Calculated properties

With r2SCAN meta-GGA, we obtain for Cr2O16P5 in P2/c, no. 13 a nearest-neighbour bond length d(P–O) of 1.49 Å and a nearest-neighbour bond length d(Cr–O) of 1.88 Å.